First-principles data

According to r2SCAN, Sc3RhPdPtGa3 (space group P-6) has an imaginary part of the interband dielectric function at 0.5 eV of 52, an imaginary part of the interband dielectric function at 0.75 eV of 45, an imaginary part of the interband dielectric function at 1 eV of 26, an imaginary part of the interband dielectric function at 1.25 eV of 27, an imaginary part of the interband dielectric function at 1.5 eV of 20 and an imaginary part of the interband dielectric function at 2 eV of 19. According to r2SCAN, ScNb2Ga4 (space group I4/mmm) has an imaginary part of the interband dielectric function at 0.5 eV of 33, an imaginary part of the interband dielectric function at 0.75 eV of 34, an imaginary part of the interband dielectric function at 1 eV of 33, an imaginary part of the interband dielectric function at 1.25 eV of 27, an imaginary part of the interband dielectric function at 1.5 eV of 21 and an imaginary part of the interband dielectric function at 2 eV of 14. According to r2SCAN, NdZn2 (space group Imma) has an imaginary part of the interband dielectric function at 3 eV of 11 and an imaginary part of the interband dielectric function at 5 eV of 7.3. At the r2SCAN level, Y3NiRh2In3 (space group P-62m) shows an imaginary part of the interband dielectric function at 0.5 eV of 72, an imaginary part of the interband dielectric function at 0.75 eV of 50, an imaginary part of the interband dielectric function at 1 eV of 37, an imaginary part of the interband dielectric function at 1.25 eV of 28, an imaginary part of the interband dielectric function at 1.5 eV of 20 and an imaginary part of the interband dielectric function at 2 eV of 17. At the r2SCAN level, YAlSi (space group P-6m2) shows an imaginary part of the interband dielectric function at 3 eV of 12 and an imaginary part of the interband dielectric function at 5 eV of 9.2. At the r2SCAN level, Nb2CP (space group P63/mmc) shows an imaginary part of the interband dielectric function at 0.5 eV of 35, an imaginary part of the interband dielectric function at 0.75 eV of 43, an imaginary part of the interband dielectric function at 1 eV of 35, an imaginary part of the interband dielectric function at 1.25 eV of 33, an imaginary part of the interband dielectric function at 1.5 eV of 24 and an imaginary part of the interband dielectric function at 2 eV of 20. According to r2SCAN, Sc3NiAl3Sn2 (space group P-62m) has an imaginary part of the interband dielectric function at 3 eV of 18 and an imaginary part of the interband dielectric function at 5 eV of 9.5. According to r2SCAN, CsCl-type MgPd (space group Pm-3m) has an imaginary part of the interband dielectric function at 3 eV of 6.4 and an imaginary part of the interband dielectric function at 5 eV of 3.8. At the r2SCAN+rVV10 level, Ba2Sc2Si2O (space group I4/mmm) shows an imaginary part of the interband dielectric function at 3 eV of 11 and an imaginary part of the interband dielectric function at 5 eV of 6.1. According to r2SCAN, Sc2Pt3In2 (space group C2/m) has an imaginary part of the interband dielectric function at 3 eV of 12 and an imaginary part of the interband dielectric function at 5 eV of 11. According to r2SCAN, Ag3Zn3Al2 (space group C2/m) has an imaginary part of the interband dielectric function at 3 eV of 13 and an imaginary part of the interband dielectric function at 5 eV of 2.4. At the r2SCAN level, Ba2Zn3SnGe4 (space group P-4m2) shows an imaginary part of the interband dielectric function at 3 eV of 17 and an imaginary part of the interband dielectric function at 5 eV of 6.3. At the r2SCAN+rVV10 level, HfTi2Se6 (space group P-31m) shows an imaginary part of the interband dielectric function at 3 eV of 6.1 and an imaginary part of the interband dielectric function at 5 eV of 7.0. At the r2SCAN+U level, Sr4Nb3MoO12 (space group Im-3m) shows an imaginary part of the interband dielectric function at 0.5 eV of 1.5, an imaginary part of the interband dielectric function at 0.75 eV of 13, an imaginary part of the interband dielectric function at 1 eV of 5.6, an imaginary part of the interband dielectric function at 1.25 eV of 2.0, an imaginary part of the interband dielectric function at 1.5 eV of 0.94 and an imaginary part of the interband dielectric function at 2 eV of 0.17. According to r2SCAN, ZrCu4Zn8 (space group I4/mmm) has an imaginary part of the interband dielectric function at 3 eV of 14 and an imaginary part of the interband dielectric function at 5 eV of 7.2. At the r2SCAN level, Li3PmBi2 (space group P-3m1) shows an imaginary part of the interband dielectric function at 0.5 eV of 0.32, an imaginary part of the interband dielectric function at 0.75 eV of 0.08, an imaginary part of the interband dielectric function at 1 eV of 3.8, an imaginary part of the interband dielectric function at 1.25 eV of 8.7, an imaginary part of the interband dielectric function at 1.5 eV of 18 and an imaginary part of the interband dielectric function at 2 eV of 15. According to r2SCAN+rVV10, La2PdAgSb4 (space group P-4m2) has an imaginary part of the interband dielectric function at 3 eV of 11 and an imaginary part of the interband dielectric function at 5 eV of 7.4. At the r2SCAN level, CaMg9Au2 (space group I41/amd) shows an imaginary part of the interband dielectric function at 0.5 eV of 121, an imaginary part of the interband dielectric function at 0.75 eV of 73, an imaginary part of the interband dielectric function at 1 eV of 61, an imaginary part of the interband dielectric function at 1.25 eV of 39, an imaginary part of the interband dielectric function at 1.5 eV of 28 and an imaginary part of the interband dielectric function at 2 eV of 13. According to r2SCAN, Ca3Pt7Al2 (space group R-3m) has an imaginary part of the interband dielectric function at 3 eV of 9.7 and an imaginary part of the interband dielectric function at 5 eV of 4.9. According to r2SCAN, BaPdZnGa2 (space group I-4m2) has an imaginary part of the interband dielectric function at 3 eV of 8.0 and an imaginary part of the interband dielectric function at 5 eV of 5.6. According to r2SCAN, Ag5TeO5 (space group C2/m) has an imaginary part of the interband dielectric function at 3 eV of 2.7 and an imaginary part of the interband dielectric function at 5 eV of 4.4. At the r2SCAN level, Pd5AgBi2 (space group I4/mmm) shows an imaginary part of the interband dielectric function at 3 eV of 12 and an imaginary part of the interband dielectric function at 5 eV of 5.9. According to r2SCAN, CaZnPb (space group P63/mmc) has an imaginary part of the interband dielectric function at 3 eV of 15 and an imaginary part of the interband dielectric function at 5 eV of 5.7. At the r2SCAN+U level, BiCr2GeO8 (space group Cmmm) shows an imaginary part of the interband dielectric function at 0.5 eV of 6.3, an imaginary part of the interband dielectric function at 0.75 eV of 3.0, an imaginary part of the interband dielectric function at 1 eV of 1.9, an imaginary part of the interband dielectric function at 1.25 eV of 1.4, an imaginary part of the interband dielectric function at 1.5 eV of 0.68 and an imaginary part of the interband dielectric function at 2 eV of 1.5.